According to r2SCAN, Zn₃FeCr₈S₁₆ (space group R3m) (at 300 K) has a lattice contribution to the thermal conductivity of 15 W/(m K), an isotopically pure lattice thermal conductivity of 15 W/(m K), a phonon thermal conductivity for a grain size of 100 nm of 6.4 W/(m K), a phonon thermal diffusivity Dph of 7.4 mm²/s, a constant-volume heat capacity of 2.05 MJ/(m³ K) and an anharmonic linewidth/frequency (heat-capacity-weighted, %) of 0.65.

At the r2SCAN level, Ga₂(SeO₄)₃ (space group R-3) (at 300 K) shows a lattice contribution to the thermal conductivity of 1.5 W/(m K), an isotopically pure lattice thermal conductivity of 1.5 W/(m K), a phonon thermal conductivity for a grain size of 100 nm of 1.3 W/(m K), a phonon thermal diffusivity Dph of 0.70 mm²/s, a constant-volume heat capacity of 2.18 MJ/(m³ K) and an anharmonic linewidth/frequency (heat-capacity-weighted, %) of 3.9.